Calculated properties

- Ca-Pd-Au compound Ca₂PdAu₃ (Pmm2): r2SCAN distance to the convex hull 55 meV/atom, cohesive energy 3.79 eV atom⁻¹, N(EF) 0.32 per eV per atom, Sommerfeld constant without mass enhancement 4.44 mJ/(mol K²), density ρ 9.73 g/cc, E_form (SOC) -0.699 eV atom⁻¹
- Fe-Ir compound Fe₃Ir₈ (C2/m): PBEsol+DMFT Sommerfeld constant 54.35 mJ/(mol K²)